First-principles data

r²SCAN gives monoclinic CaYRhGe2 [No. 12] an unscreened free-carrier plasma energy ħω_p of 2.30 eV, a minimum unscreened plasma energy over polarizations of 1.61 eV, a lowest bulk plasmon energy of 15.12 eV, an αs (opaque sample) of 53 %, a fraction of daylight transmitted by a 10-nm-thick film of 30 % and a hyperbolic bandwidth of 0.00 eV.